| crystal | system | theory | remark | result |
|---|---|---|---|---|
| amorphous AlN | Ta on Al's site, mean over sites | HSE06 hybrid DFT | this method failed its lab check in oxides; a learned potential made the glass | effective Hubbard U in charge state +1 0.63 eV |
| Ta2O5 glass | niobium substitutional on tantalum, arithmetic mean over sites | HSE06 hybrid DFT | this method failed its lab check; a learned potential made the glass | effective Hubbard U in charge state -1 0.72 eV |
| TiO2 glass | manganese substitutional on titanium, arithmetic mean over sites | HSE06 hybrid DFT | this method failed its lab check; a learned potential made the glass; only 1 of 6 sites gave a value | effective Hubbard U in charge state 0 -0.20 eV |